crystal	symmetry	functional	result
Cu₂ZnO₄	Fd-3m	DFT-r2SCAN	cell volume V (56 atoms) 568.1 Å³
In2GeSTe2	Fmm2	DFT-HSE06	cell volume V 638.7 Å³; number of formula units Z 4
In₄P₂AsSb	R3m	DFT (LDA)	cell volume V (hexagonal axes) 664.2 Å³; number of formula units Z 3
ZrTiN2	P4/mmm	DFT (LDA)	cell volume V (4 atoms) 42.06 Å³